First-principles data

According to HSE06 with spin–orbit coupling, holes in Al(SO4)(OH) (space group C2/c) has a Seebeck coefficient S at T = 300 K and doping concentration 1e+18 cm⁻³ of 709 μV K⁻¹, a Seebeck coefficient S at T = 300 K and doping concentration 1e+19 cm⁻³ of 511 μV K⁻¹, a Seebeck coefficient S at T = 300 K and doping concentration 1e+20 cm⁻³ of 314 μV K⁻¹ and a Seebeck coefficient S at T = 300 K and doping concentration 1e+21 cm⁻³ of 132 μV K⁻¹. According to HSE06 with spin–orbit coupling, the junction between Hg0.0625Cd0.9375S0.875Te0.125 and CdS0.5625Se0.4375 grown on InP(110) has a CBO (CdS0.5625Se0.4375 − Hg0.0625Cd0.9375S0.875Te0.125) of 0.036 eV, a VBO (Hg0.0625Cd0.9375S0.875Te0.125 − CdS0.5625Se0.4375) of 0.143 eV, a calculated energy gap of Hg0.0625Cd0.9375S0.875Te0.125 of 1.531 eV and a calculated energy gap of CdS0.5625Se0.4375 of 1.710 eV. According to r²SCAN+U+rVV10, Tl2VCl3F (space group Immm) (remark: elastically unstable) has an elastic constant C44 of 2.2 GPa, an elastic constant C55 of -4.1 GPa and an elastic constant C66 of 21.0 GPa. According to r²SCAN with HSE06 band edges, an Al-on-Ge substitution in Ag2MgGeS4 (space group I-4, no. 82) (defect formation energy minimized over growth conditions) has a formation energy (charge 0, Fermi level at VBM) of 1.36 eV and a formation energy (charge -1, Fermi level at VBM) of 1.61 eV. According to r²SCAN with HSE06 band edges, a Li-on-Ca substitution in BaCa2MgSi2O8 (space group P-3, no. 147) (remark: further charges may be stable) has a number of unpaired electrons (q = 0) of 1 and a number of unpaired electrons (q = -1) of 0.00. At the r²SCAN, quasi-harmonic to first order level, CaRh5As2 (space group Immm, no. 71) shows a r²SCAN orientation-averaged coefficient of linear thermal expansion at 300 K of 11.2 ×10⁻⁶ K⁻¹, a mean αL (r²SCAN, 300–1000 K) of 11.6 ×10⁻⁶ K⁻¹, a mode-averaged Grüneisen parameter at 300 K calculated with the r²SCAN functional of 2.18 and an isochoric temperature derivative of pressure at 300 K from r2SCAN of 5.29 MPa/K. At the r2SCAN level, CoSn2 (space group C2/m) shows a Co 3d electron count per atom (filled states) of 8.1, a barycentre of the filled part of the Co 3d band referenced to the Fermi energy of -1.49 eV, a Sn 5s electron count per atom (filled states) of 1.5, a barycentre of the filled part of the Sn 5s band referenced to the Fermi energy of -7.18 eV, a Sn 5p electron count per atom (filled states) of 2.5 and a barycentre of the filled part of the Sn 5p band referenced to the Fermi energy of -3.37 eV. At the G0W0 from r²SCAN level, ordered AlSb0.5As0.5 (space group I-42d, no. 122) shows a calculated Eg^G₀W₀ of 2.12 eV.